First-principles data

According to DFT (PBEsol), Ni4Hg2ZnAl2 (I4/mmm) has a cell volume (Z = 2) of 241.7 Å³. According to r2SCAN meta-GGA, orthorhombic dicalcium stannide has a volume of the conventional unit cell of 382.8 Å³ and a number of atoms in the cell of 12. According to r2SCAN+rVV10, Cu4Bi2O (C2/m) has a unit cell volume (Z = 4) of 453.9 Å³. At the HSE06+D3(BJ) level, Se8Sn3Ta (P2/m) shows a unit cell volume (Z = 1) of 287.8 Å³.